formula, symmetry, functional, unit cell volume [Å³], number of atoms in the cell
As2In3N, "Imm2, No. 44", DFT (PBEsol), 278.0, 12